Calculated properties

crystal & symmetry & method & remark & result \\
\hline
(H$_{3}$O)$_{2}$KAlF$_{6}$ & Pa-3, cubic & r²SCAN & - & isochoric heat capacity (50 K) 45 J/(mol K); isochoric heat capacity (100 K) 102 J/(mol K); isochoric heat capacity (200 K) 179 J/(mol K); isochoric heat capacity (298 K) 224 J/(mol K); isochoric heat capacity (600 K) 294 J/(mol K); isochoric heat capacity (1000 K) 339 J/(mol K) \\
a-B$_{0.389}$C$_{0.284}$N$_{0.326}$:H (5 at.% H, ρ = 2.925 g/cm³) & - & r2SCAN+rVV10 & a learned potential made the glass; the glass is under strong stress & vibrational entropy at 300 K 0.611 k_B per atom; zero-point energy 161 meV/atom \\